1. La4Ir2Pd [C2/m], 193Ir Mössbauer spectrum: r2SCAN Ir Mössbauer shift δ (w.r.t. Ir metal) 3.33 mm/s
2. arsenopyrite-type iridium pernitride, electrons in the conduction band: r2SCAN + spin-orbit coupling (remark: The undoped crystal's own electrons and holes change the coefficient by 10 μV/K or more up to 10¹⁹ per cm³ at 600 K and up to 10²⁰ at 900 K, and the second set's often at heavier doping and lower temperature too. Those values, of which some even have their sign reversed, hang on the gap, and on giving electrons and holes the same relaxation time. r2SCAN usually makes a gap too narrow. HSE06 gives these bands a gap of 1.10 eV) 600 K Seebeck coefficient when doped to 1e+18 carriers per cubic centimeter 175 μV K⁻¹, 600 K Seebeck coefficient when doped to 1e+19 carriers per cubic centimeter -369 μV K⁻¹, 600 K Seebeck coefficient when doped to 1e+20 carriers per cubic centimeter -358 μV K⁻¹, 600 K Seebeck coefficient when doped to 1e+21 carriers per cubic centimeter -175 μV K⁻¹
3. tin niobium oxide Sn2Nb2O7 [C2/m]: r2SCAN conduction-band effective mass at 36° from the c axis 1.1 m_0, electron effective mass along b 1.3 m_0, electron effective mass at 36° from the normal to the bc plane 2.1 m_0
4. cobalt rhodium oxide Co5RhO8 [R-3m], absolute temperature 600 K: r2SCAN+U phonon frequency below which 50% of the heat is carried for a grain size of 100 nm 123 cm⁻¹, phonon frequency below which 90% of the heat is carried for a grain size of 100 nm 302 cm⁻¹
5. Y4CPS2 [P2/m]: r2SCAN reflectivity (450 nm) 26 %, reflectivity (550 nm) 29 %, reflectivity (633 nm) 26 %, reflectivity (650 nm) 26 %
6. V-Ga compound V6Ga5 [P63/mmc]: r2SCAN V 3d electron count per atom (filled states) 3.9, V 3d-band center vs. EF (occupied states) -1.51 eV, Ga 4s electron count per atom (filled states) 1.2, Ga 4s-band center vs. EF (occupied states) -6.61 eV, Ga 4p electron count per atom (filled states) 2.4, Ga 4p-band center vs. EF (occupied states) -2.93 eV
7. BaAgAuSiTe4 [C2]: r2SCAN+rVV10 zz component of the Si electric-field-gradient tensor in its principal axis system -0.78 ×10²¹ V/m²
8. Fr2NaAsO4 [P21/m]: r2SCAN me* 0.34 m_0
9. half-Heusler TaRuSb(100) surface, terminated by a half layer of Ru over TaSb: r2SCAN work function Φ 3.75 eV
10. MoPt [Pmma]: BEEF-vdW volume 15.5 Å^3/atom
11. ZrGeTe3Se [Cmc21]: r2SCAN+rVV10 zz component of the Zr electric-field-gradient tensor in its principal axis system -3.72 ×10²¹ V/m², EFG asymmetry (Zr) 0.27, absolute value of the nuclear quadrupole coupling constant of zirconium 15.8 MHz, Zr NQR frequency ν_NQR (highest line) 4.68 MHz, zz component of the Ge electric-field-gradient tensor in its principal axis system -11.4 ×10²¹ V/m², EFG asymmetry (Ge) 0.17
12. cesium iron bromide Cs6Fe3Br14 [P1]: r2SCAN+U+rVV10 Curie-Weiss temperature θCW -0.72 K
13. Pb4CdTe5 [I4/mmm]: HSE06 computed energy band gap 0.64 eV
14. CsCrP2Se2S5 [C2]: r2SCAN+rVV10 energy above the convex hull 3 meV/atom, crystal binding energy relative to isolated atoms 3.63 eV per atom, density ρ 3.30 g/cm³
15. defect stannite HgIn2Te4, r2SCAN+rVV10 optimized structure: HSE06, changed by as much as spin-orbit coupling changes the semilocal one computed energy band gap 0.94 eV; vs experimental value: band gap = 0.9 eV (defect stannite, single crystal, 300 K, direct, E perpendicular to c, electroreflectance)
16. yttrium indium uranium selenide Y3In3USe8 [R-3m]: r2SCAN+rVV10 U–Se nearest-neighbor distance 2.85 angstrom, Y–Se nearest-neighbor distance 2.86 angstrom, In–Se nearest-neighbor distance 3.25 angstrom